DFT results

Al₃Hf gate on a-SiO₂
functional: DFT-r2SCAN
remark: a learned potential made the glass
gate electrode EWF: 3.973 eV
Φm,vac (separated metal slab): 4.173 eV
W_sep (unrelaxed): 0.817 J/m2

orthorhombic ScAsSe (space group Pnma)
functional: DFT-r2SCAN
modulus of rigidity (G): 51.2 GPa
Young's modulus E: 128 GPa
Poisson's ratio σ: 0.25
crystal density: 5.56 g/cm3
bulk modulus B: 82.5 GPa
universal anisotropy index (5G_V/GR + KV/KR − 6): 0.43